DFT results

crystal; space group; system; experimental value; theory; result
Ru2CrGe; Fm-3m; -; -; DFT-r2SCAN; theoretical direct band gap 0.14 eV
AgInSeS; I212121; -; -; DFT-HSE06; theoretical direct band gap 1.22 eV
Ag3I2Cl; P3m1; -; -; r2SCAN+rVV10; "theoretical direct band gap 1.34 eV; theoretical band gap with SOC 1.13 eV"
Na3Bi2NpS6; C2/m; -; -; DFT-HSE06; theoretical direct band gap 2.21 eV
C10H9NO3; P-1; -; -; r2SCAN+rVV10; theoretical direct band gap 3.96 eV
K2In2B2P4O18H2; P-1; -; -; DFT-HSE06; "theoretical direct band gap 6.34 eV; theoretical band gap with SOC 6.32 eV"
pyrochlore Zr2Y2O7; -; -; -; DFT-HSE06; theoretical direct band gap 4.43 eV
ThCuCsTe3; Cmcm; -; -; DFT-HSE06; "theoretical direct band gap 1.87 eV; theoretical band gap with SOC 1.63 eV; volumetric mass density 6.01 g/cm3; decomposition energy (negative if stable) -80 meV atom⁻¹"
WPdCa2O6; P21/c; -; -; DFT-HSE06; theoretical direct band gap 2.54 eV
CeBaCs2O4; P2/m; -; -; DFT-HSE06; "theoretical direct band gap 3.71 eV; theoretical band gap with SOC 3.53 eV; theoretical minimum direct band gap with spin-orbit coupling 3.64 eV"
GeSb4S7; P-3m1; -; -; DFT-HSE06; "theoretical direct band gap 0.79 eV; theoretical band gap with SOC 0.70 eV; theoretical minimum direct band gap with spin-orbit coupling 0.70 eV"
UNaRbCl6; P-31c; -; -; DFT-HSE06; theoretical direct band gap 3.33 eV
WK6P4; P63mc; -; -; DFT-HSE06; "theoretical direct band gap 1.71 eV; theoretical band gap with SOC 1.62 eV; theoretical minimum direct band gap with spin-orbit coupling 1.70 eV"
SnTiO4; P-421m; -; -; DFT-HSE06; theoretical direct band gap 3.49 eV
AuF2; Immm; -; -; r2SCAN+rVV10; "theoretical direct band gap 1.19 eV; theoretical band gap with SOC 0.93 eV"
CrMnLaO6; P-31c; -; -; r2SCAN+U; theoretical direct band gap 0.71 eV
dolomite-type BaTi(BO3)2; R-3; -; -; GW (G0W0@r2SCAN); "theoretical direct band gap 5.00 eV; Z(VBM) 0.75; quasiparticle renormalization factor Z at the CBM 0.73; theoretical band gap with SOC 5.00 eV; theoretical minimum direct band gap with spin-orbit coupling 5.00 eV"
CaTl2Se2; Ibam; -; -; DFT-HSE06; "theoretical direct band gap 1.72 eV; theoretical band gap with SOC 1.51 eV"
AlCd2LiTe4; I-4; -; -; DFT-HSE06; "theoretical direct band gap 2.37 eV; theoretical band gap with SOC 2.08 eV; theoretical minimum direct band gap with spin-orbit coupling 2.08 eV"
Ca5Co2Sc2O12; C2; -; -; DFT-HSE06; theoretical direct band gap 3.14 eV
SrTiP2O8; C2/c; -; SrTiP2O8 (phase not stated): optical gap = 3.6 eV (UV absorption edge, UV-Vis absorption); DFT-HSE06; "theoretical direct band gap 4.56 eV; theoretical band gap with SOC 4.54 eV"
RhBa6P2Cl3; C2/m; -; -; DFT-HSE06; "theoretical direct band gap 2.03 eV; theoretical band gap with SOC 2.00 eV"
MgZnSeS; P3m1; -; -; r2SCANh; "theoretical direct band gap 3.19 eV; theoretical band gap with SOC 3.07 eV; volumetric mass density 3.66 g/cm3; decomposition energy (negative if stable) 24 meV atom⁻¹"
AlCuTe2; I-42d; on the r2SCAN+rVV10 structure; band gap = 2.06 eV (chalcopyrite, 300 K); LC-ωPBE; theoretical direct band gap 6.50 eV